Simulation summary

Y3ScCu4 (space group #123) | PET-OMat-S (machine-learned potential) | unit cell volume 159.5 Å³ | number of atoms in the cell 8
CsGaTi2O6 (space group #71) | r²SCAN+rVV10 | unit cell volume 573.6 Å³ | number of atoms in the cell 40 | volume per atom 14.34 Å³
manganese disulfide (space group #205) | LDA | unit cell volume (12 atoms) 156.8 Å³
Pd3HgC (space group Pm-3m) | MACE-MPA-0 (machine-learned potential) | unit cell volume (Z = 1) 72.70 Å³ | volume per atom 14.54 Å³
NbMo3S6Se2 (space group #6) | PBE+D3(BJ) | unit cell volume 217.9 Å³ | number of formula units Z 1
Ba2InO3I (space group #129) | r²SCAN+rVV10 | unit cell volume 304.1 Å³ | number of formula units Z 2
WMoS2Te2 (space group #160) | rev-vdW-DF2 | unit cell volume (hexagonal axes, 18 atoms) 387.9 Å³
NiTi6N4 (space group #63) | r2SCAN | unit cell volume 480.5 Å³ | number of atoms in the cell 44